Q: What does r2SCAN+rVV10 give for GdAlCl6 (C2, No. 5)?
A: The energy cost of exfoliation per unit area (ΔE_exf) is 10.6 meV Å⁻², the layer exfoliation energy (ΔE_exf) is 48 meV/atom, the IE (monolayer) is 8.33 eV and the monolayer electron affinity χ is 4.17 eV.

Q: What does r2SCAN give for SrCm2F8 (C2/m, No. 12)?
A: The magnitude of the Cm spin magnetic moment with spin-orbit coupling is 6.26 μB.

Q: What does r2SCAN+rVV10 give for La2OSe2(0 0 1) surface (Pnma, No. 62) (terminated by Se over La, La, O, Se and Se)?
A: The out-of-plane displacement of outer selenium atoms (positive away from the slab centre) is -0.16 Å.

Task: estimate the r2SCAN result for Li3Hf6N8 (P-3m1).
Answer: density 10.63 g/cm³, energy relative to competing phases 53 meV/atom, E_coh per atom 6.44 eV atom⁻¹ and N(EF) 0.14 per eV per atom

Task: estimate the PBEsol result for NaCaP (F-43m, No. 216) (remark: without LO-TO splitting).
Answer: top zone-centre optical mode 234 cm^-1

Task: estimate the r2SCAN result for La6InSb (P4/mmm, No. 123).
Answer: plasma energy 3.35 eV, rms electron group velocity at EF 3.44 ×10⁵ m/s, resistivity–mean free path product (ρλ) 16.3 ×10⁻¹⁶ Ω m², minimum plasma energy ħω_p 3.14 eV, highest plasma frequency ωp in any direction 3.45 eV and resistivity scaling figure of merit ρλ for the best axis 15.4 ×10⁻¹⁶ Ω m²

Task: estimate the r2SCAN+SOC result for BiPaO4 (I4_1/amd, No. 141).
Answer: valence-band spin splitting 0.00 meV, valence-band spin-splitting strength αv 0.00 eV Å, spin splitting ΔCB 0.00 meV and linear spin-splitting coefficient of the conduction band 0.00 eV Å

Q: What does HSE06+SOC give for holes in struvite-type KMgAsO4·6H2O (remark: The holes are so heavy that they may hop rather than move in bands, which the calculation assumes)?
A: The highest power factor normalised by the relaxation time at 300 K is 4.7 ×10¹⁰ W/(m K² s), the highest power factor normalised by the relaxation time at 600 K is 5.0 ×10¹⁰ W/(m K² s) and the highest power factor normalised by the relaxation time at 900 K is 4.4 ×10¹⁰ W/(m K² s).

Q: What does r2SCAN+rVV10 give for PaP2O6F2 (P-3m1, No. 164)?
A: The energy separation between the spin-up and spin-down valence band maxima is 3.64 eV and the energy of the other spin channel's band edge above the conduction band minimum is 0.31 eV.

Q: What does HSE06+SOC give for holes in AgNO2 (Imm2)?
A: The peak thermoelectric power factor per relaxation time at 300 K for a thermopower magnitude of 100 μV/K or more is 16 ×10¹⁰ W/(m K² s).

Q: What does r2SCAN give for Hf2ON2(1 1 2) surface (I4/mmm, No. 139) (terminated by Hf over ON2)?
A: The offset of the empty surface band minimum below the bulk CBM is 1.12 eV and the isotropic surface stress f (tensile positive) is -0.5 N/m.

Task: estimate the r2SCAN+U result for ZnMnIrO6 (P-31c, No. 163) (300 K).
Answer: lattice contribution to the thermal conductivity parallel to a 10 W/m-K, b-axis lattice thermal conductivity 10 W/m-K and phonon thermal conductivity parallel to c 5.0 W/m-K

Q: What does r2SCAN with hybrid band edges give for the CaHfO3–GaN interface (remark: a learned potential made the glass; this method failed a lab check: barrier for electrons)?
A: The electron injection barrier is 1.641 eV.

Task: estimate the PET-OMat-S (machine-learned potential) result for Cr2Cu4Al5In3 (C2, No. 5) (remark: without LO-TO splitting).
Answer: top zone-centre optical mode 348 cm^-1

Q: What does PBEsol give for Pd4Al (I4/m, No. 87)?
A: The calculated Eg is 0.00 eV.

Task: estimate the r2SCAN result for Y5AgSn3 (P6_3/mcm, No. 193).
Answer: Y 4d partial density of states at the Fermi level per eV per Y atom 0.91, Ag 4d partial density of states at the Fermi level per eV per Ag atom 0.029, Sn 5s partial density of states at the Fermi level per eV per Sn atom 0.009 and Sn 5p partial density of states at the Fermi level per eV per Sn atom 0.12

Task: estimate the DD-RSH-CAM result for a La substitutional on Zr in hafnium zirconate (HfZrO4) (Cmmm, No. 65) (remark: further charges may be stable).
Answer: ZPL energy for electron capture by the 0 charge state 5.13 eV, Franck–Condon shift for electron capture at charge 0 1.44 eV, average phonon energy for electron capture in charge state 0 49 meV, lower bound on the Huang–Rhys factor S for electron capture in charge state 0 29.6, classical NMP barrier (e⁻ capture, initial charge state 0) 2.37 eV and peak photon energy emitted if electron capture by the 0 charge state is radiative 3.69 eV

Q: What does r2SCAN give for PbLa2S4 (I-42d, No. 122)?
A: The VB1–VB2 splitting is 0.00 eV.

Task: estimate the r2SCAN+rVV10 result for the 119Sn Mössbauer spectrum of Cs2Sn2O3 (Pnma).
Answer: site-averaged isomer shift δIS (CaSnO3 or SnO2 reference) 2.08 mm/s

Task: estimate the r2SCAN result for a neutral O vacancy defect (2-fold site) in Sb3O4Cl (P2/c, No. 13) (32-atom supercell, referenced to the pure elements).
Answer: formation enthalpy 3.49 eV

Task: estimate the r2SCAN result for Y4PS3 (Cmmm, No. 65).
Answer: average QTAIM charge of Y 1.77 e, average QTAIM charge of P -2.11 e and average QTAIM charge of S -1.65 e

Q: What does r2SCAN give for Ba5Mg4Zn (P4/mmm)?
A: The plasma energy is 3.72 eV, the rms electron group velocity at EF is 5.25 ×10⁵ m/s, the resistivity–mean free path product (ρλ) is 19.4 ×10⁻¹⁶ Ω m², the minimum plasma energy ħω_p is 3.47 eV, the highest plasma frequency ωp in any direction is 3.83 eV and the resistivity scaling figure of merit ρλ for the best axis is 17.6 ×10⁻¹⁶ Ω m².

Task: estimate the HSE06 result for Y2ScN3(11-20) surface (P-3m1, No. 164) (t_film = 8.4 Å).
Answer: surface electron affinity 2.12 eV

Task: estimate the PBEsol+DMFT result for V6C3B (R3, No. 146) (fixed V6C3N cell).
Answer: largest local d moment surviving at long times in the paramagnet 0.127 μB, largest instantaneous d-shell moment m_inst 1.788 μB and quasiparticle mass renormalisation 1.239